Calculated properties

Crystal, Case, Functional, CBM depth below vacuum [eV]
Ge-I, "(111) surface, 16.4 Å thick hydrogen-passivated film", PBE+D3(BJ), 4.07